[r²SCAN] Cd2Mg2SeTe3 (space group P3m1): unit cell volume = 261.2 Å³, number of formula units Z = 1, volume per atom = 32.65 Å³
[r²SCAN] tetragonal TiPdAg (space group #107): cell volume V = 95.88 Å³, number of atoms in the cell = 6
[r²SCAN] tetragonal Ba2Cu2ThO6 (space group #139): cell volume (22 atoms) = 320.8 Å³, volume per atom = 14.58 Å³
[MACE-MPA-0 (machine-learned potential)] PtNiGeSi (space group Pmc21): unit-cell volume (8 atoms) = 115.9 Å³
[vdW-DF2] cubic TiRh3 (space group #221): unit-cell volume (Z = 1) = 61.52 Å³
[r²SCAN+rVV10] rhombohedral CsTlGa2Cl8 (space group #148): unit cell volume (hexagonal axes) = 1090 Å³, number of formula units Z = 3
[r²SCAN] Y3ScO6 (space group R-3): unit cell volume (hexagonal axes, Z = 6) = 846.0 Å³
[r²SCAN] tetragonal Mn2GeSiAs4 (space group #82) (remark: not the ground state): cell volume = 372.9 Å³, number of atoms in the cell = 16
[r²SCAN] rhombohedral Pr2MgAu5Zn2 (space group #166): unit cell volume (hexagonal axes) = 623.4 Å³, number of formula units Z = 3
[r²SCAN] rhombohedral Zr7SnV16O56 (space group #148): cell volume V (hexagonal axes) = 4181 Å³, number of atoms in the cell = 240
[r²SCAN] tetragonal Ba5BiSc2O7 (space group #123): conventional cell volume = 305.9 Å³, number of formula units Z = 1
[AM05] c-titanium disulfide: unit cell volume (48 atoms) = 901.0 Å³, volume per atom = 18.77 Å³